Simulation summary

Sc3Al2N5 [C2/m] by DFT-PBEsol -> lowest optical phonon at the zone centre (negative if imaginary) 163.5 cm⁻¹, mean electronic relative permittivity 8.755, mean lattice thermal conductivity at 300 K 13.60 W/(m K), mean lattice thermal conductivity at 300 K with a single isotope of each element 13.60 W/(m K), long-wavelength refractive index (mean over directions) 2.959
GeSi3 [P3m1], at 4 gigapascals by DFT (r2SCAN) -> lowest optical phonon at the zone centre (negative if imaginary) 87.67 cm⁻¹, lattice thermal conductivity across the c axis at 300 K 95.20 W/(m K); vs experimental value: Si0.75Ge0.25 (alloy, amorphous): thermal conductivity = 0.76 W/(m K) (298 K, cross-plane, sputtered film)
CdHg2Zn3Te6 [Pmm2] by Stillinger-Weber (force field) -> lowest optical phonon at the zone centre (negative if imaginary) 27.43 cm⁻¹
Li2NaTaS4 [P-42m] by DFT (r2SCAN) -> lowest optical phonon at the zone centre (negative if imaginary) 63.92 cm⁻¹, mean electronic relative permittivity 2.629, long-wavelength refractive index (mean over directions) 1.621, birefringence (extraordinary less ordinary index) -0.088
Ca2ZnF6 [P-3m1] by DFT-PBEsol -> lowest optical phonon at the zone centre (negative if imaginary) -177.3 cm⁻¹, mean electronic relative permittivity 2.612, long-wavelength refractive index (mean over directions) 1.616, birefringence (extraordinary less ordinary index) 0.009
Nb2Ta4Mo3 [P-3m1] by DFT-PBEsol -> lowest optical phonon at the zone centre (negative if imaginary) 97.25 cm⁻¹, resistivity from phonons at 300 K (in the basal plane) 10.27 μΩ cm, resistivity from phonons at 300 K (along c) 11.86 μΩ cm, electron-phonon coupling constant λ 0.524, electrons' mean free path at 300 K 6.610 nm
Ga4BAs5 [I-4m2], on the lattice of Ga4BP5 by DFT (r2SCAN) -> lowest optical phonon at the zone centre (negative if imaginary) 55.27 cm⁻¹
AlB2-type NbB2 [P6/mmm], -1.6% biaxial strain in the (10-10) plane by PET-OMAD-S (machine-learned potential) -> lowest optical phonon at the zone centre (negative if imaginary) 410.1 cm⁻¹
L12 Mn3Ge [Pm-3m], uniaxial [001] strain of +1.2% by DFT (r2SCAN) -> lowest optical phonon at the zone centre (negative if imaginary) 177.8 cm⁻¹
RbZnSbI6 [P312] by DFT-PBEsol -> lowest optical phonon at the zone centre (negative if imaginary) 20.62 cm⁻¹, mean electronic relative permittivity 4.801, long-wavelength refractive index (mean over directions) 2.191, birefringence (extraordinary less ordinary index) -0.442
zinc-blende GaAs [F-43m], under +2.25% shear between [001] and [110] by PET-OMAD-S (machine-learned potential) -> lowest optical phonon at the zone centre (negative if imaginary) 252.4 cm⁻¹
Zr2Ta2SiGe [Imma] by DFT-PBEsol -> lowest optical phonon at the zone centre (negative if imaginary) 60.54 cm⁻¹
Ir2PdGa3 [P4/mmm], under +3% shear between [100] and [001] by hybrid DFT (HSE06) -> lowest optical phonon at the zone centre (negative if imaginary) 44.16 cm⁻¹
BaAgZn2 [R3m] by hybrid DFT (HSE06) -> lowest optical phonon at the zone centre (negative if imaginary) 47.94 cm⁻¹
MgZnTe2 [I-42d], -0.5% biaxial strain in the (110) plane by DFT-PBEsol -> lowest optical phonon at the zone centre (negative if imaginary) 50.00 cm⁻¹
Zn2GeS4 [I-42m] by DFT-PBEsol -> lowest optical phonon at the zone centre (negative if imaginary) 100.5 cm⁻¹